According to r²SCAN+rVV10, the (100) face of SiSeS (P21/c, #14) has a surface ionisation energy of 6.33 eV.
At the r²SCAN level, the (20-21) face of ordered Ge0.75Si0.25O2 (P3221, #154) (top layer O, then 3 O, from the bulk band edges) shows a surface ionisation energy of 9.59 eV.
At the r²SCAN level, the (100) face of Ge2ON2 (Cmc21, #36) (top layer a half layer of O, then Ge, from the bulk band edges) shows a surface ionisation energy of 9.93 eV.
According to HSE, the (10-11) face of LiMg2RuH7 (P63/mmc, #194) (top layer H (out of MgH2), then MgH (out of MgH2), Li (out of LiMgH3) and 2 H, from the bulk band edges) has a surface ionisation energy of 6.01 eV.